Computed values

Within r²SCAN, with independent particles, monoclinic AgNiPd2O6 (space group C2/m) (gap: own) is found to have a thickness for an optical density of 3 at 193 nm of 77 nm, a film's refractive index n at 193 nm of 1.24 and a film's extinction coefficient k at 193 nm of 1.44.